At the r2SCAN meta-GGA level, Pt8Ge2B (space group C2/m, #12) shows a V_zz(Ge) of 10.3 ×10²¹ V/m², an asymmetry parameter of the electric field gradient at Ge of 0.70, a magnitude of e²qQ/h at the Ge site of 48.6 MHz, a highest zero-field quadrupole resonance frequency of the Ge nuclei of 7.77 MHz, a V_zz(B) of -1.12 ×10²¹ V/m² and an asymmetry parameter of the electric field gradient at B of 0.84.
According to r2SCAN meta-GGA, Rb3K2PuO6 (space group C2/m, #12) has an energy above the ground-state hull of 0.0 meV per atom, a cohesive energy per atom of 4.10 eV/atom, a calculated density of 4.91 g/cm³ and an E_form (SOC) of -2.133 eV/atom.
At the r2SCAN meta-GGA level, TlH2PO4 (space group P21/c) shows an elastic constant C44 of 8.7 GPa, an elastic constant C55 of 8.8 GPa, an elastic constant C66 of 14.2 GPa, an elastic constant C15 of -3.1 GPa, an elastic constant C25 of 0.2 GPa and an elastic constant C35 of -2.9 GPa.
At the r2SCAN meta-GGA level, a neutral missing germanium atom (next to 1 Si and 3 Sn) in SnGe3Si (space group P1, #1) (calculated in a cell of 30 atoms) shows a density of states within about 0.4 eV of the Fermi energy of 0.166 states/eV per atom.
According to EAM (force field), Ta2W3Mo2 (space group R-3m, #166) ((0001) biaxial strain, ε = +1%) has a volume per atom of 16.6 Å^3/atom.
At the HSE06 hybrid DFT level, a (100) slab of Ta2NbAl2 (thickness t ≈ 14 Å (ordered-cell indices)) shows a vacuum work function of 4.37 eV.
According to r2SCAN meta-GGA, Cd2Hg2SSe3 (space group P3m1, #156) (remark: without LO-TO splitting) has a top zone-centre optical mode of 264 cm⁻¹.
At the DFT (PBEsol) level, PbSi7C8 (space group P-4m2, #115) (remark: doubtful) shows an average ε_∞ of 7.891, a Tr(κ_L)/3 at 300 K of 130.0 W m-1 K-1, a κ_lat ⊥ c at 300 K of 179.8 W m-1 K-1, a κ_L along the c axis at 300 K of 30.33 W m-1 K-1, an average lattice thermal conductivity of the isotopically pure crystal at 300 K of 143.8 W m-1 K-1 and a polarization-averaged long-wavelength refractive index of 2.809.
According to r²SCAN+U+rVV10, NiPuBr6 (space group C2/m, #12) has an in-plane effective electron mass m*_e,∥ of 11 m_e, an electron effective mass m_n* (density of states) of 14 m_e, an effective density of states for electrons at T = 300 K of 1.4e+21 cm⁻³, an energy offset of the next same-spin conduction band of 0.16 eV, an effective mass (holes) of 3.2 m_e and an in-plane hole effective mass of 2.4 m_e.
At the HSE06 hybrid DFT level, Be2SSe (space group I-42d, #122) (-3% biaxial strain parallel to (100), zero out-of-plane strain) shows a calculated energy band gap of 3.41 eV.
According to r²SCAN+U, Ra3Mn2O8 (space group R-3m, #166) has a max. atomic-sphere spin moment m_s of 1.53 μ_B.
According to r²SCAN+U, SrAcVO4 (space group I4mm, #107) has a V-projected spin moment magnitude from a calculation with spin-orbit coupling of 1.45 μ_B.
At the DFT (PBEsol) level, La2PtGe3 (space group Imm2, #44) shows a lowest zone-center optical phonon frequency (negative if imaginary) of 13.05 cm⁻¹.
At the r2SCAN meta-GGA level, a vacancy of Si next to a vacancy of Si in diamond cubic Si (space group Fd-3m) shows a lowest energy found relative to the nearest-neighbour configuration for defects 4.52 Å apart in charge state 0 of 1.86 eV and a lowest energy found relative to the nearest-neighbour configuration for defects 5.45 Å apart in charge state 0 of 2.04 eV.
At the r²SCAN+U level, Li2MnSiO4 (space group Pc) shows an elastic constant C46 of 2.0 GPa.
At the r2SCAN meta-GGA level, ZrTiSnC (space group P6_3mc, #186) shows an average interband dielectric loss factor ε″ over the 800–2500 nm band of 25.
According to r2SCAN meta-GGA, Dy2Rh3Si5 (space group Ibam) has a Dy 5d projected DOS at the Fermi level (states/eV per Dy atom) of 0.47, a Rh 4d projected DOS at the Fermi level (states/eV per Rh atom) of 0.38 and a Si 3p projected DOS at the Fermi level (states/eV per Si atom) of 0.25.
According to HSE06 hybrid DFT, SrZr(PO4)2 (space group P-1, #2) has a calculated minimum direct energy gap of 6.16 eV and a calculated electronic band gap E_g with SOC included of 6.09 eV.
According to r²SCAN+U, BaTi8O16 (space group P-1, #2) has a mean Bader basin volume V_Bader of Ba of 26.4 Å^3, a mean Bader basin volume V_Bader of Ti of 7.1 Å^3 and a mean Bader basin volume V_Bader of O of 13.6 Å^3.
At the r2SCAN meta-GGA level, ReO3-type scandium fluoride (-3% uniaxial deformation along [110], cell otherwise fixed) shows a calculated lowest direct bandgap of 7.862 eV.
According to r2SCAN meta-GGA, Ru2CrGe (space group P4/mmm, #123) has a V_zz(Ru) of 0.94 ×10²¹ V/m², an asymmetry parameter of the electric field gradient at Ru of 0.22, a magnitude of e²qQ/h at the Ru site of 10.4 MHz, a highest zero-field quadrupole resonance frequency of the Ru nuclei of 3.10 MHz, a V_zz(Cr) of -1.61 ×10²¹ V/m² and an asymmetry parameter of the electric field gradient at Cr of 0.00.
At the r2SCAN meta-GGA level, Zr5Sb3O (space group P6_3/mcm, #193) shows a L* value of 76, a CIELAB a* (+ red, − green) of 6, a b* value of 6 and a chroma in the CIE L*a*b* colour space of 8.
At the HSE06 hybrid DFT level, Ca4BiO(BO3)3 (space group Cm, #8) shows a calculated energy band gap of 4.27 eV.
At the r2SCAN meta-GGA level, pyrochlore thulium titanate shows a highest infrared-active longitudinal optical mode frequency of 735 cm⁻¹.